Simulation summary

## ordered ZnS₀.₈Se₀.₂ in I-4
SevenNet-0+D3(BJ) (machine-learned potential) results
conventional cell volume: 402.0 Å³
number of atoms in the cell: 20

## Li₂AgF₃ in P-3m1
DFT (r2SCAN) results
conventional cell volume (Z = 1): 59.46 Å³

## Al3P2As in Imm2
PET-OMat-S (machine-learned potential) results
conventional cell volume (Z = 2): 260.5 Å³
volume per atom: 21.71 Å³

## SrMgSbAs in Imm2
r²SCAN+rVV10 results
conventional cell volume (16 atoms): 431.5 Å³

## C18H4F4N4S4 in P-1
r²SCAN+D3(BJ) results
conventional cell volume (34 atoms): 407.8 Å³

## TeIBr in P2₁
r²SCAN+D4 results
conventional cell volume (Z = 2): 216.3 Å³

## ZrNbI₄ in Cm
PBE+D3 results
conventional cell volume (12 atoms): 358.3 Å³

## K₂FeSiO₄ in I-4
r²SCAN+U results
conventional cell volume (16 atoms): 241.1 Å³